Computed values

When BP (F-43m) is measured, the bulk modulus is 174 GPa (diamond-like). At the revPBE level, zinc-blende BP (F-43m) shows a bulk modulus K of 157 GPa.
At the Boltzmann equation in r2SCAN level, Ca2Ge3O8 (R-3m) (temperature: 300) shows a lattice thermal conductivity (κ_xx + κ_yy + κ_zz)/3 at 300 K (r2SCAN, BTE) of 14.90 W m⁻¹ K⁻¹, a smallest principal value of the lattice thermal conductivity tensor at 300 K calculated with the r²SCAN functional of 12.3 W m⁻¹ K⁻¹, a κ_ph anisotropy ratio (max/min, 300 K, r2SCAN-BTE) of 1.32, a mean phonon Γ/ω at 300 K (r2SCAN BTE) of 1.46 % and a ratio of coherence conductivity κ_c to total lattice thermal conductivity κ_L at 300 K (BTE with the r2SCAN functional) of 3.20 %.
At the a dielectric-dependent hybrid+SOC level, the KNbO3/Y0.5Bi0.5Sc0.75Lu0.25O3 heterojunction, strained to SrTiO3 (001) shows a hole barrier from KNbO3 into Y0.5Bi0.5Sc0.75Lu0.25O3 of -1.146 eV, a calculated band gap E_g of KNbO3 of 2.983 eV and a calculated band gap E_g of Y0.5Bi0.5Sc0.75Lu0.25O3 of 4.165 eV.
According to rev-vdW-DF2, SbAs5S3Se6 (Cm) ([100] axis strained uniaxially by -3%) (remark: doubtful: the gap is so narrow that the bands may be inverted) has a m_e* of 0.13 m_0.